## BaTaF₇ (Pa3̄), Hf at the Ta position (Hf_Ta)
r²SCAN with HSE06 band edges results
unpaired electrons (charge 0): 1
unpaired electrons (charge -1): 0.00

## KCu2NbSe4 (Ama2), Mg on Cu's site, site 4a at 0 0 0.26
r²SCAN+rVV10 with HSE06 band edges results
unpaired electrons (charge +1): 0.00
unpaired electrons (charge 0): 1